DFT results

- PdAu5Cu4 [Cmmm]: WC unit-cell volume 292.7 Å³, number of atoms in the cell 20, volume per atom 14.64 Å³
- Mg2C [Fm-3m]: SevenNet-l3i5 (machine-learned potential) cell volume V (12 atoms) 156.6 Å³